{"formula": "CsCl-type RhIn", "sg": "#221", "case": "-3% (001) biaxial strain, out-of-plane dimension fixed", "xc": "PBEsol", "softest optical mode frequency at q = 0 (negative if unstable) [cm^-1]": 204.6}
{"formula": "monoclinic MnAsS", "sg": "#14", "xc": "r2SCAN", "net magnetization [μB/atom]": 0.0}
{"formula": "Nb14MoPd", "sg": "P4/mmm", "xc": "r2SCAN", "L* (CIELAB colour)": 84, "a*": 1, "b* value": 6, "chroma C*": 6}
{"formula": "La5AgTe4", "sg": "Immm", "xc": "r2SCAN+rVV10", "absorptive part ε_2 of the interband dielectric function averaged from 800 to 2500 nm": 25}
{"formula": "Pd9Al2Sb", "sg": "P4/mmm", "xc": "r2SCAN", "incompressibility [GPa]": 175}
{"formula": "cubic diamond (carbon)", "measured": "band gap = 5.5 eV (diamond, 298 K)", "xc": "G0W0@r2SCAN", "G0W0 onset of fast impact ionisation for electrons [eV]": 12.75, "theoretical G0W0 quasiparticle gap used in the ionisation rate calculation [eV]": 5.77, "onset energy of fast impact ionization for holes (G0W0) [eV]": 12.4, "G0W0 quasiparticle lifetime of electrons 15 eV above the conduction band minimum [fs]": 2.86}
{"formula": "NiPd(BO3)2", "sg": "R-3", "case": "temperature: 300", "xc": "Boltzmann equation in r2SCAN+U", "remark": "without scattering by spins", "r2SCAN+U direction-averaged lattice thermal conductivity κ_L at 300 K [W/(m K)]": 29.7, "r2SCAN+U BTE phonon thermal conductivity κ_ph in the direction of poorest heat conduction at 300 K [W/(m K)]": 21.69, "lattice thermal conductivity anisotropy κ_max/κ_min at 300 K (r2SCAN+U, BTE)": 1.55}
{"formula": "tetragonal CrPt5 intermetallic", "sg": "#123", "xc": "r2SCAN", "net magnetization [μB/atom]": 0.4}
{"formula": "Pt3GeBi5", "sg": "P31m", "xc": "r2SCAN+rVV10", "platinum 5d density of states at the Fermi energy per eV per platinum atom": 0.21, "germanium 4s density of states at the Fermi energy per eV per germanium atom": 0.024, "germanium 4p density of states at the Fermi energy per eV per germanium atom": 0.45, "bismuth 6s density of states at the Fermi energy per eV per bismuth atom": 0.036, "bismuth 6p density of states at the Fermi energy per eV per bismuth atom": 0.42}
{"formula": "hexagonal YHCl2", "sg": "#194", "case": "uniaxial strain ε = +1% along [1-100]", "xc": "PET-MAD-S 1.6+D3(BJ) (machine-learned potential)", "volume per atom [Å³ per atom]": 20}
{"formula": "Y3CO", "sg": "C2/m", "xc": "r2SCAN", "ΔH_f [eV atom⁻¹]": -1.5}
{"formula": "CaCo2Zn", "sg": "R3m", "xc": "r2SCAN", "imaginary dielectric function ε_2 (interband only) at 3 eV": 12, "imaginary dielectric function ε_2 (interband only) at 5 eV": 3.2}
{"formula": "Pnma IrGe(011) on P4/mmm TiAl(101)", "xc": "r2SCAN+rVV10", "ideal work of separation (W_sep) [J/m^2]": 3.37, "d_min (film–substrate) [angstrom]": 2.41, "work function difference (IrGe minus TiAl) [eV]": 0.44}
{"formula": "monoclinic Mg2PdAu8 intermetallic", "sg": "#12", "xc": "r2SCAN", "absorptive part ε_2 of the interband dielectric function averaged from 800 to 2500 nm": 41}
{"formula": "AlP/AlAs heterojunction, (001) orientation, at the in-plane lattice constant of AlP0.75Sb0.25", "xc": "HSE06 + SOC", "barrier height for electrons going from AlP to AlAs [eV]": 0.409, "barrier height for holes going from AlP to AlAs [eV]": -0.364, "theoretical band gap E_g of AlP [eV]": 1.908, "theoretical band gap E_g of AlAs [eV]": 1.953}
{"formula": "monoclinic Mg2ScTa3N6 (magnesium scandium tantalum nitride)", "sg": "#12", "xc": "r2SCAN", "Sc 3d PDOS per atom integrated over occupied states": 1.6, "mean energy of the filled scandium 3d states measured from the Fermi level [eV]": -4.31, "Ta 5d PDOS per atom integrated over occupied states": 3.1, "mean energy of the filled tantalum 5d states measured from the Fermi level [eV]": -4.70, "N 2p PDOS per atom integrated over occupied states": 4.4, "mean energy of the filled nitrogen 2p states measured from the Fermi level [eV]": -5.22}
{"formula": "monoclinic Sr2Bi2O5 (strontium bismuth oxide)", "sg": "#11", "xc": "r2SCAN shifted to the HSE06 gap", "long-wavelength refractive index": 2.06, "high-frequency dielectric constant": 4.25, "RI at 589 nm": 2.15, "birefringence in the long-wavelength limit": 0.066, "589 nm birefringence": 0.129, "Abbe coefficient": 14}
{"formula": "Ti3Cu2Al4", "sg": "C2/m", "case": "(010) surface, 8.5 Å film", "xc": "LDA", "remark": "doubtful: it includes the strain energy of another functional's geometry", "γ_surf [J/m^2]": 2.1}
{"formula": "monoclinic GaAlSSe2", "sg": "#9", "case": "under biaxial strain of -1.5% in the (001) plane", "xc": "r2SCAN", "remark": "without LO-TO splitting", "maximum zone-center phonon frequency (no LO-TO splitting) [cm^-1]": 486}
{"formula": "SnSi4", "sg": "I-4m2", "case": "on the lattice of GeSi4", "xc": "HSE06", "theoretical band gap [eV]": 0.5}
{"formula": "rhombohedral La8As3Te4Se", "sg": "#166", "xc": "r2SCAN+rVV10", "elastic stiffness C11 [GPa]": 111, "elastic stiffness C12 [GPa]": 33.3, "elastic stiffness C13 [GPa]": 51.2, "elastic stiffness C33 [GPa]": 95.2, "elastic stiffness C44 [GPa]": 54.6, "elastic stiffness C14 [GPa]": -23.8}
{"formula": "orthorhombic Mg2GaPN4", "sg": "#31", "xc": "r2SCAN", "one-dimensional rms displacement of Mg atoms at 0 K [angstrom]": 0.048, "one-dimensional rms displacement of Ga atoms at 0 K [angstrom]": 0.036, "one-dimensional rms displacement of P atoms at 0 K [angstrom]": 0.037, "one-dimensional rms displacement of N atoms at 0 K [angstrom]": 0.050}
{"formula": "monoclinic MnHClF2", "sg": "#11", "xc": "r2SCAN+U+rVV10 shifted to the HSE06 gap", "direct absorption edge (α = 1 μm⁻¹) [eV]": 6.05, "theoretical absorption onset relative to the band gap [eV]": 0.28, "direct absorption edge (α = 10 μm⁻¹) [eV]": 6.30, "direct-transition absorption coefficient α(589 nm) [per μm]": 0.00, "limiting efficiency of a 0.5-micrometre-thick solar cell based on the direct absorption spectrum [%]": 0.0}
{"formula": "Na4U3NpN8", "sg": "R-3m", "xc": "r2SCAN", "conduction-band effective mass [m_e]": 22.00}
{"formula": "Hf4SiC2P", "sg": "P-6m2", "xc": "r2SCAN", "electric field gradient V_zz at Si [×10²¹ V/m²]": -8.16, "η_Q(Si)": 0.00, "electric field gradient V_zz at C [×10²¹ V/m²]": 0.18, "η_Q(C)": 0.00, "electric field gradient V_zz at P [×10²¹ V/m²]": 0.01}
{"formula": "monoclinic manganese chromate (MnCrO4)", "sg": "#12", "xc": "r2SCAN+U", "average Bader volume of Mn [Å^3]": 9.6, "average Bader volume of Cr [Å^3]": 7.2, "average Bader volume of O [Å^3]": 15.2}
{"formula": "amorphous Si0.39La0.34Mg0.27O1.56", "xc": "r2SCAN", "remark": "a learned potential made the glass", "E_form [eV atom⁻¹]": -3.229}
{"formula": "Pd2PtZn5", "sg": "I4/mmm", "xc": "r2SCAN", "palladium 4d density of states at the Fermi energy per eV per palladium atom": 0.20, "platinum 5d density of states at the Fermi energy per eV per platinum atom": 0.20, "zinc 3d density of states at the Fermi energy per eV per zinc atom": 0.007}
{"formula": "AlB2-type zirconium diboride", "sg": "#191", "case": "under biaxial strain of -1% in the (10-10) plane", "xc": "HSE06", "softest optical mode frequency at q = 0 (negative if unstable) [cm^-1]": 476.4}
{"formula": "monoclinic Au6Ag5Sn intermetallic", "sg": "#12", "case": "(0 1 0) facet, 4.4 Å thick film", "xc": "SevenNet-l3i5 (machine-learned potential)", "γ_surf [J/m^2]": 0.8}
{"formula": "orthorhombic Ag2SbAsS4", "sg": "#74", "xc": "r2SCAN", "elastic stiffness C11 [GPa]": 108, "elastic stiffness C12 [GPa]": 60.6, "elastic stiffness C13 [GPa]": 55.1, "elastic stiffness C22 [GPa]": 102, "elastic stiffness C23 [GPa]": 62.0, "elastic stiffness C33 [GPa]": 113}
{"formula": "hexagonal ScZr2Ga6 intermetallic", "sg": "#191", "xc": "r2SCAN", "incompressibility [GPa]": 106}